Compound & Space group & Case & Method & Result \\
\hline
tetragonal PtK$_{3}$H$_{5}$ & P4/mbm, No. 127 & $\mathrm{Vac_{Pt}}^{0}$, Pt-rich conditions & r²SCAN & ΔE$_{f}$ without atomic relaxation 6.67 eV; change in net magnetic moment 0.0 μB \\
tetragonal CuUAsN & P4/nmm, No. 129 & - & r²SCAN & net magnetic moment μ 0.27 μB per atom \\
tetragonal IrRuBaGe$_{2}$ & I-4m2, No. 119 & - & r²SCAN & reflection dip wavelength λ$_{dip}$ 440 nm; reflectance at the local minimum of the reflection spectrum 39 % \\
UIr3 & Pm-3m & - & r²SCAN & ε$_{2}$ at 0.5 eV excluding the intraband (Drude) term 38; ε$_{2}$ at 0.75 eV excluding the intraband (Drude) term 39; ε$_{2}$ at 1 eV excluding the intraband (Drude) term 50; ε$_{2}$ at 1.25 eV excluding the intraband (Drude) term 49; ε$_{2}$ at 1.5 eV excluding the intraband (Drude) term 36; ε$_{2}$ at 2 eV excluding the intraband (Drude) term 21 \\
orthorhombic TiZrMg & Cmcm, No. 63 & - & r²SCAN & DOS at the Fermi level 0.64 per eV per atom \\
tetragonal AlCaSr & P4/nmm, No. 129 & lattice parameters set to SrCaZn values & PET-MAD-S 1.6 (machine-learned potential) & softest optical mode frequency at q = 0 (negative if unstable) 82.92 cm^-1 \\
rhombohedral YCeSe$_{2}$ & R-3m, No. 166 & - & r²SCAN+rVV10 & mean atoms-in-molecules (AIM) basin volume for Ce 22.6 Å³; mean atoms-in-molecules (AIM) basin volume for Y 15.9 Å³; mean atoms-in-molecules (AIM) basin volume for Se 31.3 Å³ \\
tetragonal Sc$_{5}$As$_{4}$Se & I4/m, No. 87 & - & PET-OMAD-S (machine-learned potential) & atomic volume 19.8 Å3/atom \\
cubic Laves phase NdMg$_{2}$(111) grown on hexagonal GaN(10-10) & - & - & r²SCAN+rVV10 & shortest interatomic distance across the interface 2.61 Å; interface dipole (ID) -0.620 eV \\
orthorhombic CdCu$_{2}$SiSeS$_{3}$ & Pmn2$_{1}$, No. 31 & temperature: 600, bands: hse06, carriers: electrons, doping: 19 & perturbation theory (r²SCAN) & optical dielectric constant (AMSET input) 7.1 \\
LaCoN & P42/mmc & double counting: following, bands: r2scan, kelvin: 600 & r²SCAN+DMFT at 600 K, paramagnetic & energy gap from paramagnetic DMFT 0.0 eV \\
monoclinic Sn$_{2}$GeSe$_{3}$ & C2/c, No. 15 & - & r²SCAN & formation energy from the elements -0.31 eV atom⁻¹ \\
tetragonal SnSrTl$_{2}$Te$_{4}$ & I-42m, No. 121 & - & PET-MAD-S 1.6 (machine-learned potential) & softest optical mode frequency at q = 0 (negative if unstable) 20.37 cm^-1 \\
ZnS(001) covered by Y & - & - & r²SCAN & areal energy density of the interface -2.96 J/m^2 \\
ScIr2Ga2 & P4/mbm & - & r²SCAN & D(E$_{F}$) with spin-orbit interaction 0.41 per eV per atom \\
monoclinic ordered CuInSe$_{0.5}$S$_{1.5}$ & C2, No. 5 & $\mathrm{Cr_{Cu}}$, under the most favorable growth conditions for the defect & r²SCAN with HSE06 band edges & formation energy at the VBM for charge state +2 0.89 eV; formation energy at the VBM for charge state +1 0.57 eV; formation energy at the VBM for charge state 0 1.49 eV \\